crystal  symmetry  system  method  remark  result
LiBiPd2O4  P4/nmm  holes  HSE06 + spin-orbit coupling  -  Seebeck coefficient S at T = 600 K and doping concentration 1e+18 cm⁻³ 580 uV/K; Seebeck coefficient S at T = 600 K and doping concentration 1e+19 cm⁻³ 383 uV/K; Seebeck coefficient S at T = 600 K and doping concentration 1e+20 cm⁻³ 196 uV/K; Seebeck coefficient S at T = 600 K and doping concentration 1e+21 cm⁻³ 69 uV/K
BaCuAs  P6₃/mmc  electrons as charge carriers  r²SCAN + spin-orbit coupling  The undoped crystal's own electrons and holes change the coefficient by 10 μV/K or more up to 10²⁰ per cm³ at 300 K, up to 10²⁰ at 600 K and up to 10²¹ at 900 K, and the second set's often at heavier doping and lower temperature too. Those values, of which some even have their sign reversed, hang on the overlap, and on giving electrons and holes the same relaxation time. r2SCAN can close a real gap. HSE06 gives these bands a gap of 0.10 eV  Seebeck coefficient S at T = 600 K and doping concentration 1e+19 cm⁻³ 1 uV/K; Seebeck coefficient S at T = 600 K and doping concentration 1e+20 cm⁻³ -22 uV/K; Seebeck coefficient S at T = 600 K and doping concentration 1e+21 cm⁻³ -59 uV/K
Rb₂CdCl₄  I4/mmm  electrons as charge carriers  r²SCAN + spin-orbit coupling  -  Seebeck coefficient S at T = 600 K and doping concentration 1e+18 cm⁻³ -514 uV/K; Seebeck coefficient S at T = 600 K and doping concentration 1e+19 cm⁻³ -318 uV/K; Seebeck coefficient S at T = 600 K and doping concentration 1e+20 cm⁻³ -146 uV/K
Ba₃WO₆  C2/m  electrons as charge carriers  HSE06 + spin-orbit coupling  -  Seebeck coefficient S at T = 600 K and doping concentration 1e+18 cm⁻³ -594 uV/K; Seebeck coefficient S at T = 600 K and doping concentration 1e+19 cm⁻³ -398 uV/K; Seebeck coefficient S at T = 600 K and doping concentration 1e+20 cm⁻³ -220 uV/K; Seebeck coefficient S at T = 600 K and doping concentration 1e+21 cm⁻³ -101 uV/K
Ba₃Mg₂Cu₂Sb₄  P3̄m1  electrons as charge carriers  HSE06 + spin-orbit coupling  -  Seebeck coefficient S at T = 600 K and doping concentration 1e+18 cm⁻³ -549 uV/K; Seebeck coefficient S at T = 600 K and doping concentration 1e+19 cm⁻³ -476 uV/K; Seebeck coefficient S at T = 600 K and doping concentration 1e+20 cm⁻³ -282 uV/K; Seebeck coefficient S at T = 600 K and doping concentration 1e+21 cm⁻³ -110 uV/K
Ba₄B₂ON₄  Cmce  electrons as charge carriers  r²SCAN + spin-orbit coupling  -  Seebeck coefficient S at T = 600 K and doping concentration 1e+18 cm⁻³ -697 uV/K; Seebeck coefficient S at T = 600 K and doping concentration 1e+19 cm⁻³ -499 uV/K; Seebeck coefficient S at T = 600 K and doping concentration 1e+20 cm⁻³ -301 uV/K; Seebeck coefficient S at T = 600 K and doping concentration 1e+21 cm⁻³ -107 uV/K
K2Se2  P-62m  holes  HSE06 + spin-orbit coupling  -  Seebeck coefficient S at T = 600 K and doping concentration 1e+18 cm⁻³ 658 uV/K; Seebeck coefficient S at T = 600 K and doping concentration 1e+19 cm⁻³ 460 uV/K; Seebeck coefficient S at T = 600 K and doping concentration 1e+20 cm⁻³ 268 uV/K; Seebeck coefficient S at T = 600 K and doping concentration 1e+21 cm⁻³ 117 uV/K
YOF  Pnma  free holes  r²SCAN + spin-orbit coupling  -  Seebeck coefficient S at T = 600 K and doping concentration 1e+18 cm⁻³ 815 uV/K; Seebeck coefficient S at T = 600 K and doping concentration 1e+19 cm⁻³ 617 uV/K; Seebeck coefficient S at T = 600 K and doping concentration 1e+20 cm⁻³ 420 uV/K; Seebeck coefficient S at T = 600 K and doping concentration 1e+21 cm⁻³ 234 uV/K
Sr₂InGaO₅  Cmc2₁  electrons as charge carriers  HSE06 + spin-orbit coupling  -  Seebeck coefficient S at T = 600 K and doping concentration 1e+18 cm⁻³ -440 uV/K; Seebeck coefficient S at T = 600 K and doping concentration 1e+19 cm⁻³ -247 uV/K; Seebeck coefficient S at T = 600 K and doping concentration 1e+20 cm⁻³ -90 uV/K
SnICl  Pnma  electrons as charge carriers  HSE06 + spin-orbit coupling  -  Seebeck coefficient S at T = 600 K and doping concentration 1e+18 cm⁻³ -609 uV/K; Seebeck coefficient S at T = 600 K and doping concentration 1e+19 cm⁻³ -412 uV/K; Seebeck coefficient S at T = 600 K and doping concentration 1e+20 cm⁻³ -221 uV/K; Seebeck coefficient S at T = 600 K and doping concentration 1e+21 cm⁻³ -81 uV/K
BiAsSe₃  R3m  electrons as charge carriers  r²SCAN + spin-orbit coupling  The undoped crystal's own electrons and holes change the coefficient by 10 μV/K or more up to 10¹⁸ per cm³ at 600 K and up to 10¹⁹ at 900 K, and the second set's often at heavier doping and lower temperature too. Those values hang on the gap, and on giving electrons and holes the same relaxation time. r2SCAN usually makes a gap too narrow. HSE06 gives these bands a gap of 0.46 eV  Seebeck coefficient S at T = 600 K and doping concentration 1e+18 cm⁻³ -166 uV/K; Seebeck coefficient S at T = 600 K and doping concentration 1e+19 cm⁻³ -229 uV/K; Seebeck coefficient S at T = 600 K and doping concentration 1e+20 cm⁻³ -117 uV/K
CuTaF₆  R3̄  free holes  r²SCAN + spin-orbit coupling  The undoped crystal's own electrons and holes change the coefficient by 10 μV/K or more up to 10¹⁹ per cm³ at 900 K, and the second set's often at heavier doping and lower temperature too. Those values hang on the gap, and on giving electrons and holes the same relaxation time. r2SCAN usually makes a gap too narrow. HSE06 gives these bands a gap of 2.69 eV; The holes are so heavy that they may hop rather than move in bands, which the calculation assumes  Seebeck coefficient S at T = 600 K and doping concentration 1e+18 cm⁻³ 890 uV/K; Seebeck coefficient S at T = 600 K and doping concentration 1e+19 cm⁻³ 694 uV/K; Seebeck coefficient S at T = 600 K and doping concentration 1e+20 cm⁻³ 496 uV/K; Seebeck coefficient S at T = 600 K and doping concentration 1e+21 cm⁻³ 296 uV/K
Ba₆Y₂W₃O₁₈  R3̄m  free holes  HSE06 + spin-orbit coupling  -  Seebeck coefficient S at T = 600 K and doping concentration 1e+18 cm⁻³ 830 uV/K; Seebeck coefficient S at T = 600 K and doping concentration 1e+19 cm⁻³ 631 uV/K; Seebeck coefficient S at T = 600 K and doping concentration 1e+20 cm⁻³ 433 uV/K; Seebeck coefficient S at T = 600 K and doping concentration 1e+21 cm⁻³ 238 uV/K
BiAlTeO₆  P312  electrons as charge carriers  HSE06 + spin-orbit coupling  -  Seebeck coefficient S at T = 600 K and doping concentration 1e+18 cm⁻³ -564 uV/K; Seebeck coefficient S at T = 600 K and doping concentration 1e+19 cm⁻³ -368 uV/K; Seebeck coefficient S at T = 600 K and doping concentration 1e+20 cm⁻³ -192 uV/K; Seebeck coefficient S at T = 600 K and doping concentration 1e+21 cm⁻³ -72 uV/K
CdO  P6₃mc  electrons as charge carriers  HSE06 + spin-orbit coupling  -  Seebeck coefficient S at T = 600 K and doping concentration 1e+18 cm⁻³ -353 uV/K; Seebeck coefficient S at T = 600 K and doping concentration 1e+19 cm⁻³ -171 uV/K; Seebeck coefficient S at T = 600 K and doping concentration 1e+20 cm⁻³ -56 uV/K
Rb3(CO3)F  R-3c  electrons  r²SCAN + spin-orbit coupling  -  Seebeck coefficient S at T = 600 K and doping concentration 1e+18 cm⁻³ -500 uV/K; Seebeck coefficient S at T = 600 K and doping concentration 1e+19 cm⁻³ -304 uV/K; Seebeck coefficient S at T = 600 K and doping concentration 1e+20 cm⁻³ -128 uV/K
huntite-type TmAl₃(BO₃)₄  -  electrons as charge carriers  HSE06  -  Seebeck coefficient S at T = 600 K and doping concentration 1e+18 cm⁻³ -739 uV/K; Seebeck coefficient S at T = 600 K and doping concentration 1e+19 cm⁻³ -540 uV/K; Seebeck coefficient S at T = 600 K and doping concentration 1e+20 cm⁻³ -343 uV/K; Seebeck coefficient S at T = 600 K and doping concentration 1e+21 cm⁻³ -150 uV/K
Pb(OH)Cl  C2/m  holes  HSE06 + spin-orbit coupling  -  Seebeck coefficient S at T = 600 K and doping concentration 1e+18 cm⁻³ 662 uV/K; Seebeck coefficient S at T = 600 K and doping concentration 1e+19 cm⁻³ 464 uV/K; Seebeck coefficient S at T = 600 K and doping concentration 1e+20 cm⁻³ 268 uV/K; Seebeck coefficient S at T = 600 K and doping concentration 1e+21 cm⁻³ 92 uV/K
BaAgAlF6  P312  holes  HSE06 + spin-orbit coupling  The holes are so heavy that they may hop rather than move in bands, which the calculation assumes  Seebeck coefficient S at T = 600 K and doping concentration 1e+18 cm⁻³ 856 uV/K; Seebeck coefficient S at T = 600 K and doping concentration 1e+19 cm⁻³ 657 uV/K; Seebeck coefficient S at T = 600 K and doping concentration 1e+20 cm⁻³ 458 uV/K; Seebeck coefficient S at T = 600 K and doping concentration 1e+21 cm⁻³ 259 uV/K
SrSnP  P4/nmm  electrons  HSE06 + spin-orbit coupling  -  Seebeck coefficient S at T = 600 K and doping concentration 1e+20 cm⁻³ -4 uV/K; Seebeck coefficient S at T = 600 K and doping concentration 1e+21 cm⁻³ -3 uV/K
ordered SnSe₀.₂S₀.₈  C2/m  electrons as charge carriers  r²SCAN + spin-orbit coupling  The undoped crystal's own electrons and holes change the coefficient by 10 μV/K or more up to 10¹⁹ per cm³ at 300 K, up to 10²⁰ at 600 K and up to 10²⁰ at 900 K, and the second set's often at heavier doping and lower temperature too. Those values hang on the gap, and on giving electrons and holes the same relaxation time. r2SCAN usually makes a gap too narrow. HSE06 gives these bands a gap of 0.13 eV  Seebeck coefficient S at T = 600 K and doping concentration 1e+18 cm⁻³ -41 uV/K; Seebeck coefficient S at T = 600 K and doping concentration 1e+19 cm⁻³ -103 uV/K; Seebeck coefficient S at T = 600 K and doping concentration 1e+20 cm⁻³ -155 uV/K; Seebeck coefficient S at T = 600 K and doping concentration 1e+21 cm⁻³ -47 uV/K
Sr2BiV3O11  P-1  electrons  HSE06 + spin-orbit coupling  The electrons are so heavy that they may hop rather than move in bands, which the calculation assumes  Seebeck coefficient S at T = 600 K and doping concentration 1e+18 cm⁻³ -770 uV/K; Seebeck coefficient S at T = 600 K and doping concentration 1e+19 cm⁻³ -571 uV/K; Seebeck coefficient S at T = 600 K and doping concentration 1e+20 cm⁻³ -372 uV/K; Seebeck coefficient S at T = 600 K and doping concentration 1e+21 cm⁻³ -168 uV/K
YZrF₇  P2₁  free holes  r²SCAN + spin-orbit coupling  The holes are so heavy that they may hop rather than move in bands, which the calculation assumes  Seebeck coefficient S at T = 600 K and doping concentration 1e+18 cm⁻³ 800 uV/K; Seebeck coefficient S at T = 600 K and doping concentration 1e+19 cm⁻³ 602 uV/K; Seebeck coefficient S at T = 600 K and doping concentration 1e+20 cm⁻³ 403 uV/K; Seebeck coefficient S at T = 600 K and doping concentration 1e+21 cm⁻³ 202 uV/K
Mg2ZnO3  Cmc21  holes  HSE06 + spin-orbit coupling  -  Seebeck coefficient S at T = 600 K and doping concentration 1e+18 cm⁻³ 791 uV/K; Seebeck coefficient S at T = 600 K and doping concentration 1e+19 cm⁻³ 593 uV/K; Seebeck coefficient S at T = 600 K and doping concentration 1e+20 cm⁻³ 398 uV/K; Seebeck coefficient S at T = 600 K and doping concentration 1e+21 cm⁻³ 223 uV/K